{"compound": "MnAuSb", "space_group": "P4/nmm", "method": "WC", "magnetic moment per formula unit [μB]": 0.00}
{"compound": "KNi2In6Ga3", "space_group": "P6/mmm", "method": "r²SCAN", "magnetic moment per formula unit [μB]": 0.00}
{"compound": "Mn2CoGa2", "space_group": "I4/mmm", "method": "r²SCAN", "magnetic moment per formula unit [μB]": 6.26}
{"compound": "CaMnSn", "space_group": "P4/nmm", "method": "WC+SOC", "remark": "not the ground state", "magnetic moment per formula unit [μB]": 3.62}
{"compound": "uranium diantimonide", "space_group": "P4/nmm", "method": "rVV10", "magnetic moment per formula unit [μB]": 0.00}
{"compound": "SiO(SO3)", "space_group": "P21/c", "method": "r²SCAN+rVV10", "magnetic moment per formula unit [μB]": 0.00}
{"compound": "MnPtNi4", "space_group": "Cmmm", "method": "HSE", "magnetic moment per formula unit [μB]": 8.02}
{"compound": "CaPtH5", "space_group": "Immm", "method": "r²SCAN", "magnetic moment per formula unit [μB]": 0.00}
{"compound": "SrNiF4", "space_group": "I4/mcm", "method": "r²SCAN+U", "magnetic moment per formula unit [μB]": 2.00}
{"compound": "Ru3Co4Sn2", "space_group": "P-3m1", "method": "AM05+SOC", "remark": "not the ground state", "magnetic moment per formula unit [μB]": 2.93}
{"compound": "Th3IrH4O4", "space_group": "P4/mbm", "method": "r²SCAN+rVV10", "magnetic moment per formula unit [μB]": 0.00}
{"compound": "Sc5CoGa4", "space_group": "P4/mmm", "method": "r²SCAN", "magnetic moment per formula unit [μB]": 0.72}